First-principles data

When Zr12AuIn3 in P4/mmm is calculated with DFT (r2SCAN), the unscreened plasma energy of the conduction electrons is 3.16 eV, the minimum unscreened plasma energy over polarizations is 2.91 eV, the lowest plasmon excitation energy is 15.79 eV, the −ε_1/ε_2 at 633 nm is 0.31, the solar absorptivity of the opaque material is 37 % and the visible light transmittance of a 10 nm film is 24 %.